| crystal | symmetry | functional | result |
|---|---|---|---|
| Ba2AuZn6Al | C2/m | r2SCAN | interband ε2 at 3 eV 12; interband ε2 at 5 eV 3.9 |
| LiPd₂AgH₂ | Cmmm | r2SCAN | interband ε2 at 3 eV 9.0; interband ε2 at 5 eV 3.7 |
| SrPtSi₂ | R3̄m | r2SCAN | interband ε2 at 0.5 eV 19; interband ε2 at 0.75 eV 20; interband ε2 at 1 eV 17; interband ε2 at 1.25 eV 13; interband ε2 at 1.5 eV 12; interband ε2 at 2 eV 9.2 |
| Mg₅ZnIn₂ | I4/mmm | r2SCAN | interband ε2 at 0.5 eV 143; interband ε2 at 0.75 eV 53; interband ε2 at 1 eV 23; interband ε2 at 1.25 eV 36; interband ε2 at 1.5 eV 47; interband ε2 at 2 eV 14 |
| La2Cu2Zn15 | R-3m | r2SCAN | interband ε2 at 3 eV 11; interband ε2 at 5 eV 6.6 |
| In₂Se | C2/m | r2SCAN+rVV10 | interband ε2 at 0.5 eV 15; interband ε2 at 0.75 eV 20; interband ε2 at 1 eV 19; interband ε2 at 1.25 eV 20; interband ε2 at 1.5 eV 21; interband ε2 at 2 eV 21 |
| Hf₆PtAu | Pm3̄ | r2SCAN | interband ε2 at 3 eV 9.9; interband ε2 at 5 eV 7.1 |
| TbPtIn | P6̄2m | r2SCAN | interband ε2 at 0.5 eV 38; interband ε2 at 0.75 eV 26; interband ε2 at 1 eV 23; interband ε2 at 1.25 eV 18; interband ε2 at 1.5 eV 19; interband ε2 at 2 eV 18 |
| PdPtGe₂ | P3̄m1 | r2SCAN | interband ε2 at 3 eV 8.0; interband ε2 at 5 eV 7.6 |
| Ag2ZnGa3 | Pmm2 | r2SCAN | interband ε2 at 3 eV 8.3; interband ε2 at 5 eV 2.8 |
| MgHfPd₆ | P4/mmm | r2SCAN | interband ε2 at 0.5 eV 28; interband ε2 at 0.75 eV 14; interband ε2 at 1 eV 13; interband ε2 at 1.25 eV 11; interband ε2 at 1.5 eV 13; interband ε2 at 2 eV 26 |
| Ti₆Ir₇Ga₁₆ | Fm3̄m | r2SCAN | interband ε2 at 0.5 eV 61; interband ε2 at 0.75 eV 39; interband ε2 at 1 eV 26; interband ε2 at 1.25 eV 21; interband ε2 at 1.5 eV 26; interband ε2 at 2 eV 27 |